Crystal	Space group	Functional	Volume in a learned potential, at its own relaxed structure [Å³ per atom]	Formation energy in a learned potential, at its own relaxed structures [eV per atom]	Energy above rivals in a learned potential, at its own relaxed structures [meV per atom]
MnAl2	No. 15	the learned potential PET-OMATPES, at its own relaxed structure and not DFT's	14.06	-0.244	47